Simulation summary

According to PET-MAD-S 1.6 (machine-learned potential), CdMg2Bi2 [P-3m1] has a c44 of 7.16 GPa, a Poisson's ratio (Voigt–Reuss–Hill average) of 0.423, a vL (polycrystal) of 2.763 km s⁻¹, a vt (polycrystal) of 1.011 km s⁻¹ and an elastic Debye temperature θD of 111.8 K.